Ti7MnFe16Si8 (Fm-3m)
functional: r2SCAN, harmonic
lowest Γ-point optical phonon frequency (r2SCAN, negative if imaginary): 195 cm⁻¹
largest vibrational wavenumber at the Brillouin-zone centre (r2SCAN, LO shift omitted): 456 cm⁻¹
minimum r2SCAN phonon frequency at cell-doubling zone-boundary points (negative if imaginary): 118 cm⁻¹
largest imaginary phonon frequency (r2SCAN, given as negative, 0 if none): 0 cm⁻¹
highest r2SCAN phonon frequency: 456 cm⁻¹
average phonon frequency ⟨ω⟩ calculated with r2SCAN: 292 cm⁻¹

SnZn7Y16S32 (No. 215)
functional: r2SCAN, harmonic
lowest Γ-point optical phonon frequency (r2SCAN, negative if imaginary): 54 cm⁻¹
largest vibrational wavenumber at the Brillouin-zone centre (r2SCAN, LO shift omitted): 336 cm⁻¹
minimum r2SCAN phonon frequency at cell-doubling zone-boundary points (negative if imaginary): 37 cm⁻¹
largest imaginary phonon frequency (r2SCAN, given as negative, 0 if none): 0 cm⁻¹
highest r2SCAN phonon frequency: 347 cm⁻¹
average phonon frequency ⟨ω⟩ calculated with r2SCAN: 191 cm⁻¹